First-principles data

time-dependent r2SCAN run on B8 AlP finished: main EELS peak energy (TDDFT) = 18.7 eV